Computed values

Within PBEsol, F2La2O6SeTe in P1, #1 is found to have a cell volume V of 228.5 Å³ and a number of atoms in the cell of 12.

Within HSE06, potassium lithium titanium sulfide (KLi3TiS4) in P-43m, #215 is found to have a unit cell volume of 228.3 Å³ and a number of atoms in the cell of 9.

Within PBEsol, Ge3Ni2Pt2Si in I4mm, #107 is found to have a unit-cell volume of 224.3 Å³ and a number of formula units Z of 2.

barium nickel oxide (BaNiO2) in Cmcm, #63 was studied in r²SCAN, where its cell volume equals 250.9 Å³, its number of formula units Z equals 4 and its volume per atom equals 15.68 Å³.